{"formula": "ScCrB4", "sg": "Cmmm", "xc": "DFT-r2SCAN", "volume of the unit cell [Å³]": 214.0, "number of formula units Z": 4}
{"formula": "CoAsS", "sg": "P213", "xc": "DFT (LDA)", "cell volume (12 atoms) [Å³]": 162.9, "volume per atom [Å³]": 13.57}